Simulation summary

orthorhombic CaReO4Cl·2H2O [Cmcm] by DFT-r2SCAN -> electron mass (along a) 1.6 m_e, electron mass (along c) 1.8 m_e, electron mass (along b) 3.0 m_e
monoclinic Hf4AsN4Te [P2/c] by DFT-r2SCAN -> bulk modulus 155 GPa
monoclinic Fe(TeO3)F (011) [P21/c], F termination above F and TeO, from the bulk band edges by DFT-HSE06 -> surface ionization energy 8.77 eV
amorphous 45.5Al2O3-50.7GeO2-3.7B2O3 (mol%) by DFT-r2SCAN (remark: a learned potential made the glass) -> static dielectric constant 9.126
ZrRu2–Ge(111) interface by DFT-r2SCAN -> interface energy 0.22 J/m²
monoclinic Ba3In2P4 [C2/c], antisite Ba on the In sublattice by r²SCAN+rVV10 with HSE06 band edges -> transition level above valence band (+1/-1) 0.65 eV, transition level below conduction band (+1/-1) 1.17 eV
hexagonal MgSe [P63/m], calculated at 300 K by r²SCAN+rVV10 -> median speed (heat carriers along the best direction) 1.5 km/s, median lifetime (heat carriers along the best direction) 15 ps
Ba6CuAu [P-31c] by DFT-r2SCAN -> field gradient Vzz (Ba) -6.83 ×10²¹ V/m², quadrupole coupling size (Ba) 39.0 MHz, highest NQR line (Ba) 19.9 MHz, field gradient's asymmetry (Cu) 0.00
tetragonal Ta2Cu2In [I4/mmm] by DFT-PBEsol -> resistivity times mean free path, ρλ (along c) 10.62 10⁻¹⁶ Ω m²
monoclinic V3Si2O8 [Pc] by r²SCAN+U -> shear modulus 98.8 GPa, Young's modulus 252 GPa, Poisson ratio 0.27, density 4.25 g/cm³, hydrostatic bulk modulus 185 GPa, universal anisotropy index 0.12
tetragonal Ni2PtSi2 [P4/mbm] by DFT-r2SCAN -> electrons per atom (filled shells, Ni 3d) 8.9, band centre from the Fermi level (filled shells, Ni 3d) -2.93 eV, electrons per atom (filled shells, Pt 5d) 9.0, band centre from the Fermi level (filled shells, Pt 5d) -4.46 eV, electrons per atom (filled shells, Si 3p) 3.0, band centre from the Fermi level (filled shells, Si 3p) -5.68 eV
monoclinic Y3Pt4Si2 [C2/m] by DFT-r2SCAN -> mean Bader basin volume (Y) 14.4 Å³, mean Bader basin volume (Pt) 25.8 Å³, mean Bader basin volume (Si) 13.8 Å³
tetragonal Zr2RuPdBi2 [I-42d], calculated at 300 K by DFT-r2SCAN -> median free path (heat carriers) 74 nm, median speed (heat carriers) 2.2 km/s, median lifetime (heat carriers) 30 ps
orthorhombic NbCuZnAl [Pmmm] by DFT-r2SCAN -> mean Bader basin volume (Nb) 16.7 Å³, mean Bader basin volume (Cu) 15.2 Å³, mean Bader basin volume (Zn) 14.8 Å³, mean Bader basin volume (Al) 11.6 Å³
NbCr4C3 [R-3m], u: 5.2, double counting: fixed, bands: pbesol, kelvin: 600 by PBEsol+DMFT at 600 K with U = 5.2 eV and a fixed double counting -> magnetic ions' share of the states at the poorer edge of the gap by DMFT, taken as 0 if there is no gap or a wide band sets it 0.00 %
monoclinic CsCuIrBr6 [C2] by r²SCAN+rVV10 shifted to the HSE06 gap -> computed onset above band gap 0.06 eV, onset of direct absorption at 10 per μm 1.61 eV, direct absorption at 589 nm 11 per μm, efficiency of an ideal solar cell 0.5 μm thick by direct absorption 27.2 %